DFT results

[r²SCAN] cesium sodium plutonium fluoride Cs2NaPuF6 [Fm-3m]: Pu-projected spin moment magnitude from a calculation with spin-orbit coupling = 4.20 Bohr magnetons, total spin magnetization with SOC = 4.85 μB per formula unit
[r²SCAN+D4] cinnabar-type mercuric selenide: density ρ = 8.68 g cm⁻³, E_hull (compound itself excluded from the hull) = -157 meV/atom [experimental value: HgSe (F-43m): density = 8.25 g/cm³ (300 K)]
[r²SCAN] HgAl2GeSb4 [I-42m]: average volume per atom = 30.4 Å³/atom
[r²SCAN+U] β-sodium ferrite: formation energy = -1.80 eV atom⁻¹ [experimental value: formation enthalpy = -698.3 kJ/mol (orthorhombic, 298 K)]
[r²SCAN] cadmium beryllium telluride Cd4BeTe5 [R3m], uniaxially strained by +2% along [0001]: mean transverse normal strain = -0.607 %
[r²SCAN] PdCu5 [Amm2]: real relative permittivity (n² − k²) at 633 nm = -12, imaginary part of the relative permittivity at 633 nm = 15
[r²SCAN] Ni3Ge–InP(110) interface: interfacial energy = 0.71 J/m^2
[r²SCAN and r²SCAN+rVV10] Sr-Ca-Zn-Bi compound SrCaZnBi2 [Cmc21]: ε(0) = 21.3
[r²SCAN+SOC] RuCo4Al5 [P4/mmm]: D(E) averaged from about 0.2 eV below to about 0.2 eV above EF = 0.306 states/eV per atom
[LDA] AlP [P42/mnm]: average volume per atom = 21.0 Å³/atom
[r²SCAN + SOC] cesium technetium hydride Cs3TcH8 [I-42m]: valence-band spin-splitting energy = 0.00 meV, CB spin splitting = 0.00 meV
[GGA-PBEsol] Li2CdSnBr6 [R3]: wavenumber of the lowest-lying optical phonon at the Brillouin zone centre (negative if imaginary) = 51.53 cm-1, one-third of the trace of the high-frequency dielectric tensor = 4.777, n∞ (orientational average) = 2.186
[r²SCAN+rVV10] cesium cerium cadmium selenide CsCeCdSe3 [Cmcm]: energy above the hull (EAH) = 0.0 meV/atom, E_coh = 4.04 eV atom⁻¹, density ρ = 5.24 g cm⁻³ [experimental value: density = 5.233 g/cm³ (orthorhombic, 153 K, calculated from X-ray cell)]
[r²SCAN+rVV10] Li1 P1 Rb2 S4 [P-1]: n-type DOS effective mass = 4.0 mₑ, conduction band effective density of states Nc at 300 K = 2e+20 cm⁻³, CB1–CB2 separation = 0.01 eV, hole effective mass = 3.7 mₑ, valence-band density-of-states effective mass = 6.1 mₑ, VB effective density of states at 300 K = 3.8e+20 cm⁻³
[r²SCAN] Zr-Rh compound Zr2Rh [I4/mmm]: average Rh Bader charge = -1.67 e
[r²SCAN with HSE06 band edges] Mg3ZnO4 [Cm], Al on Mg's site, site 2a at 0.25 0 0.92 (remark: further charges may be stable): (+1/0) charge transition level above the VBM = 4.21 eV, (+1/0) charge transition level below the CBM = 0.11 eV